Calculated properties

Crystal  Space group  Method  Result
Tl2Mg2(SO4)3  P213  HSE06  volume of the conventional unit cell (76 atoms) 1027 Å³; volume per atom 13.51 Å³
tetragonal MoGeSi  I4mm, no. 107  r2SCAN  conventional cell volume (Z = 2) 85.14 Å³
Zr2Nb2CN3  P4mm  r2SCAN+rVV10  volume of the conventional unit cell 91.97 Å³; number of formula units Z 1
Nb2Ir3  Immm  HSE06  unit cell volume (Z = 2) 154.4 Å³; volume per atom 15.44 Å³
trigonal ordered In0.5Al0.5N  P3m1, no. 156  CHGNet 0.3.0+D3(BJ) (machine-learned potential)  unit cell volume 51.98 Å³; number of atoms in the cell 4; volume per atom 12.99 Å³
A15 V3Ge  -  SevenNet-l3i5 (machine-learned potential)  unit cell volume 108.3 Å³; number of formula units Z 2
rhombohedral PbTc2O6  R-3m, no. 166  r2SCAN  cell volume (hexagonal axes) 1030 Å³; number of atoms in the cell 81; volume per atom 12.72 Å³
o-silicon monophosphide  -  MS2  volume of the conventional unit cell 1073 Å³; number of formula units Z 24; volume per atom 22.36 Å³
alpha-As2Te3  C2/m  r2SCAN+D4  unit cell volume (20 atoms) 591.2 Å³
tetragonal ordered In0.75Ga0.25Te  I-42m, no. 121  r2SCAN+rVV10  unit-cell volume (16 atoms) 495.8 Å³
monoclinic Y2Ir2Si2C  C2/m, no. 12  r2SCAN  unit cell volume (14 atoms) 233.9 Å³
pyrite-type rhodium diselenide  -  PBEsol  volume of the unit cell 215.2 Å³; number of formula units Z 4
tetragonal PrTiGe  P4/nmm, no. 129  LDA  cell volume V 127.5 Å³; number of atoms in the cell 6
hexagonal LaAu3Zn2  P6/mmm, no. 191  r2SCAN  unit cell volume 118.9 Å³; number of formula units Z 1
Au2ClI  P4mm  PBE+D3(BJ)  cell volume V 100.5 Å³; number of formula units Z 1
tetragonal AgInGeS4  I-4, no. 82  r2SCAN+rVV10  unit cell volume (Z = 2) 338.4 Å³
ZrCd  P4/nmm  r2SCAN  conventional cell volume 87.28 Å³; number of atoms in the cell 4; volume per atom 21.82 Å³
Sc5BiSe4  Immm  PBEsol  volume of the conventional unit cell 418.9 Å³; number of atoms in the cell 20
CePuO4  R-3m  r2SCAN+U  unit cell volume (hexagonal axes, 18 atoms) 239.4 Å³
monoclinic BiHgS2Cl  C2/m, no. 12  LDA  cell volume V (20 atoms) 498.6 Å³
rhombohedral Al4PAs2Sb  R3m, no. 160  PBEsol  unit-cell volume (hexagonal axes, 24 atoms) 570.5 Å³; volume per atom 23.77 Å³
Zn4N2IBr  Pmc21  PBE  cell volume 313.6 Å³; number of formula units Z 2
NiAs-type platinum monobismuthide  -  SevenNet-l3i5 (machine-learned potential)  conventional cell volume 94.65 Å³; number of atoms in the cell 4
rhombohedral dichromium tritelluride  R-3, no. 148  PET-OMat-S (machine-learned potential)  volume of the unit cell (hexagonal axes, Z = 6) 760.3 Å³
rhombohedral Nb2GaP  R-3m, no. 166  BLYP  unit cell volume (hexagonal axes) 219.2 Å³; number of atoms in the cell 12
orthorhombic LaNiPt4  Cmmm, no. 65  r2SCAN  volume of the unit cell (Z = 2) 213.5 Å³; volume per atom 17.79 Å³
cubic perovskite sodium metaantimonate  -  r2SCANh  unit cell volume (Z = 1) 58.65 Å³
orthorhombic Mg2ZnO3  Immm, no. 71  HSE06  cell volume V (12 atoms) 126.7 Å³
tetragonal BaCaTi2O6  P4/mmm, no. 123  r2SCAN  cell volume 120.8 Å³; number of atoms in the cell 10
FeNi2Pt  Pmmm  PET-OMat-S (machine-learned potential)  volume of the conventional unit cell 49.60 Å³; number of formula units Z 1
orthorhombic KLaZr2O6  Pmm2, no. 25  SCAN  cell volume V (Z = 1) 141.6 Å³
hexagonal TiMoN2  P-6m2, no. 187  HSE06  unit cell volume 38.08 Å³; number of formula units Z 1